Calculated properties

Compound; Symmetry; Case; Functional; Site-projected magnetic moment of the outermost Yb atoms [μB]
RbYbO2(10-11) surface; R-3m; terminated by a half-occupied layer of Rb over O; r2SCAN; 0.88